1. hexagonal YCuGa (No. 194): r2SCAN meta-GGA Y 4d orbital occupancy per atom 2.1, normalized first moment of the occupied Y 4d projected density of states about EF -2.30 eV, Cu 3d orbital occupancy per atom 9.7, normalized first moment of the occupied Cu 3d projected density of states about EF -3.19 eV, Ga 4s orbital occupancy per atom 1.2, normalized first moment of the occupied Ga 4s projected density of states about EF -6.48 eV
2. MoCr7 (I4/mmm): DFT (PBEsol) formation energy per atom 0.05 eV atom⁻¹
3. hexagonal SrCuSn (No. 194): optB88-vdW formation energy per atom -0.40 eV atom⁻¹
4. monoclinic Cs2RuF8 (No. 12): r2SCAN meta-GGA magnetic moment per atom 0.36 μ_B/atom
5. kurgantaite SrCaB5O9Cl·H2O: r2SCAN meta-GGA (remark: signs depend on the cell's orientation) r42 (electronic contribution) 0.21 pm/V, r12 (electronic contribution) -0.17 pm/V, r62 (electronic contribution) -0.25 pm/V, r51 (electronic contribution) 0.37 pm/V, r32 (electronic contribution) -0.08 pm/V, r13 (electronic contribution) 0.36 pm/V
6. monoclinic C6H4Cl3CsN2O3 (No. 11): r2SCAN+rVV10 shifted to the HSE06 gap index of refraction for b-polarized light (589 nm) 1.62, refractive index at 589 nm in a direction 23° from the a axis 1.90, n(589 nm) at 36° from c 1.91
7. trigonal InB3N2As2 (No. 156): r2SCAN meta-GGA wavenumber of the lowest-lying optical phonon at the Brillouin zone centre (negative if imaginary) -174.1 cm^-1
8. Nb3S4 (P63/m), (11-20) surface, ending in S over Nb: r2SCAN meta-GGA work function Φ 5.08 eV